Formula	Symmetry	Case	Method	Result	measured
ZrNiPdAl	P6$_3$mc, hexagonal	-	r²SCAN	energy above the hull (EAH) 26 meV atom⁻¹; atomization energy per atom 5.23 eV atom⁻¹; electronic density of states at the Fermi level N(E$_F$) 0.70 per eV per atom; band value of the electronic specific heat coefficient 6.64 mJ/(mol K²); density 7.44 g cm⁻³	-
(100) PtNi$_2$ surface	C2/m, monoclinic	3.9 Å thick layer	PBEsol+DMFT	electronic specific-heat coefficient γ 61.35 mJ/(mol K²)	-
ordered W$_{0.75}$Mo$_{0.25}$	P4/mmm, tetragonal	-	r²SCAN	standard entropy at 298.15 K 31.39 J/(mol K)	-
Ti$_2$Cu$_2$C	R$\bar{3}$m, rhombohedral	-	PBEsol+DMFT	electronic specific-heat coefficient γ 7.465 mJ/(mol K²)	-
BaSr$_7$MnTi$_7$O$_{24}$	R3m, rhombohedral	-	r2SCAN+U	vib. entropy (50 K) 52 J/(mol K); vib. entropy (100 K) 220 J/(mol K); vib. entropy (200 K) 572 J/(mol K); vib. entropy (298 K) 864 J/(mol K); vib. entropy (600 K) 1480 J/(mol K); vib. entropy (1000 K) 1968 J/(mol K)	-
Ti$_3$Te$_3$S	P2$_1$/m, monoclinic	-	r²SCAN	energy above the hull (EAH) 89 meV atom⁻¹; atomization energy per atom 4.40 eV atom⁻¹; electronic density of states at the Fermi level N(E$_F$) 0.44 per eV per atom; band value of the electronic specific heat coefficient 7.28 mJ/(mol K²); density 5.88 g cm⁻³; energy of formation including the spin-orbit interaction -0.992 eV atom⁻¹	-
NiPt$_6$Cu	C2/m, monoclinic	-	r²SCAN	energy above the hull (EAH) 43 meV atom⁻¹; atomization energy per atom 5.41 eV atom⁻¹; electronic density of states at the Fermi level N(E$_F$) 1.08 per eV per atom; band value of the electronic specific heat coefficient 20.40 mJ/(mol K²); density 18.61 g cm⁻³; energy of formation including the spin-orbit interaction -0.074 eV atom⁻¹	-
BaRhSi$_2$	Cmcm, orthorhombic	-	r²SCAN	energy above the hull (EAH) 54 meV atom⁻¹; atomization energy per atom 4.92 eV atom⁻¹; electronic density of states at the Fermi level N(E$_F$) 0.36 per eV per atom; band value of the electronic specific heat coefficient 3.36 mJ/(mol K²); density 5.68 g cm⁻³	-
V$_3$Te$_2$	I4/mmm, tetragonal	-	r2SCAN+rVV10	vib. entropy (50 K) 19.0 J/(mol K); vib. entropy (100 K) 60.0 J/(mol K); vib. entropy (200 K) 128.0 J/(mol K); vib. entropy (298 K) 173.5 J/(mol K); vib. entropy (600 K) 258.5 J/(mol K); vib. entropy (1000 K) 321.5 J/(mol K)	-
Nb$_4$O$_5$	Cmmm, orthorhombic	-	r2SCAN, harmonic	r2SCAN ratio of the top to the bottom of the first phonon gap (1 if gapless) 1.11; zero-point energy (r2SCAN) 62.9 meV atom⁻¹; r2SCAN vibrational entropy at 298 K 169.2 J/(mol K)	-
Fe$_5$GaP	P4/mmm, tetragonal	-	r²SCAN	energy above the hull (EAH) 79 meV atom⁻¹; atomization energy per atom 4.35 eV atom⁻¹; electronic density of states at the Fermi level N(E$_F$) 0.52 per eV per atom; band value of the electronic specific heat coefficient 8.54 mJ/(mol K²); density 7.27 g cm⁻³	-
Heusler NbCo2Al	Fm-3m	+1.6% biaxial strain in the (001) plane	PBEsol+DMFT	electronic specific-heat coefficient γ 27.880 mJ/(mol K²)	-
Ba6Ag5In	Immm	-	r²SCAN	energy above the hull (EAH) 43 meV atom⁻¹; atomization energy per atom 2.69 eV atom⁻¹; electronic density of states at the Fermi level N(E$_F$) 0.85 per eV per atom; band value of the electronic specific heat coefficient 24.1 mJ/(mol K²); density 5.86 g cm⁻³	-
Ca$_2$Pd$_2$Pt$_6$P	Amm2, orthorhombic	-	r²SCAN	energy above the hull (EAH) 42 meV atom⁻¹; atomization energy per atom 5.27 eV atom⁻¹; electronic density of states at the Fermi level N(E$_F$) 0.40 per eV per atom; band value of the electronic specific heat coefficient 10.4 mJ/(mol K²); density 12.54 g cm⁻³; energy of formation including the spin-orbit interaction -0.707 eV atom⁻¹	-
Sr$_3$LaMn$_4$O$_{12}$	Im$\bar{3}$m, cubic	-	r2SCAN+U	energy above the hull (EAH) 10 meV atom⁻¹; electronic density of states at the Fermi level N(E$_F$) 0.09 per eV per atom; band value of the electronic specific heat coefficient 4.4 mJ/(mol K²); density 6.00 g cm⁻³	-
WC-type MoC	-	-	r2SCAN, harmonic	r2SCAN vibrational entropy at 298 K 26.6 J/(mol K); largest vibrational wavenumber at the Brillouin-zone centre (r2SCAN, LO shift omitted) 605 cm⁻¹; softest unstable phonon frequency calculated with the r2SCAN functional (negative, or 0 if there is none) 0 cm⁻¹; lowest zone-centre optical mode frequency calculated with r2SCAN (negative if imaginary) 514 cm⁻¹; average phonon frequency (r2SCAN) 436 cm⁻¹; zero-point energy (r2SCAN) 81.2 meV atom⁻¹	MoC (phase not stated): standard entropy = 36.67 J/(mol K) (298 K)